Simulation summary

compound; symmetry; functional; result
tetragonal TaO2; I41/amd; r²SCAN; "volume of the unit cell 141.5 Å³; number of formula units Z 4"
PbS; Pm-3m; r²SCAN; "cell volume 48.10 Å³; number of formula units Z 1; volume per atom 24.05 Å³"
monoclinic Na2SnO3; C2/c; r2SCAN+D3(BJ); cell volume (24 atoms) 344.6 Å³
mixed-valence perovskite CsAuBr3; -; LAK; "volume of the unit cell 722.8 Å³; number of formula units Z 4; volume per atom 36.14 Å³"
cubic SbO2; Fm-3m; GGA-PBEsol; "unit cell volume 143.6 Å³; number of atoms in the cell 12"
monoclinic La2PdGe2; C2/m; PET-OMAD-S (machine-learned potential); "unit cell volume 472.3 Å³; number of formula units Z 4"
tetragonal CeScSi; I4/mmm; MACE-MPA-0 (machine-learned potential); unit-cell volume (12 atoms) 281.9 Å³
rock-salt NbC; Fm-3m; GGA-PBEsol; "conventional cell volume 88.03 Å³; number of atoms in the cell 8"
orthorhombic Hg4LaZn; Pmma; GGA-PBEsol; "volume of the conventional unit cell (Z = 2) 273.9 Å³; volume per atom 22.82 Å³"
tetragonal Cd3GaSb3; P42/ncm; r2SCAN+rVV10; "cell volume V 841.1 Å³; number of formula units Z 4; volume per atom 30.04 Å³"
benitoite-type BaTiSi3O9; -; r²SCAN; cell volume (28 atoms) 375.5 Å³
cubic Sc2RhCu; Fm-3m; vdW-DF3-opt1; volume of the conventional unit cell (Z = 4) 262.1 Å³